Computed values

Compound & Space group & Case & Theory & Sommerfeld coefficient γ (r2SCAN, SOC-corrected where applicable) [mJ/(mol K²)] \\
\hline
Tc$_2$Si & Pnma & spin-orbit: if heavy & r2SCAN with the coupling to phonons & 9.46 \\